First-principles data

Zn3Pt4Ag (space group I4/mmm, no. 139), same cell size and shape as MgPt4Zn3 by DFT (PBEsol) -> reflectance at 589 nm 56.36 %, refractive index at 589 nm 2.631, extinction coefficient at 589 nm 3.306, refractive index at 193 nm 1.756, extinction coefficient at 193 nm 1.694
Sc5GeS4 (space group I4/m, no. 87) by DFT (PBEsol) -> reflectance at 589 nm 37.07 %, refractive index at 589 nm 2.650, extinction coefficient at 589 nm 1.877, refractive index at 193 nm 1.962, extinction coefficient at 193 nm 1.807
Bi2O2Te (space group I4/mmm, no. 139) by N12 -> reflectance at 589 nm 47.57 %, refractive index at 589 nm 4.877, extinction coefficient at 589 nm 1.634, refractive index at 193 nm 1.327, extinction coefficient at 193 nm 1.964
Nb4InGaC2 (space group P-6m2) by DFT-LDA -> reflectance at 589 nm 48.54 %, refractive index at 589 nm 3.939, extinction coefficient at 589 nm 2.495, refractive index at 193 nm 2.118, extinction coefficient at 193 nm 2.659